Within PET-MAD-S 1.6 (machine-learned potential), Mo₈AlCdGe₂C₄ [Imm2, no. 44] is found to have a conventional cell volume (32 atoms) of 437.3 Å³ and a volume per atom of 13.66 Å³.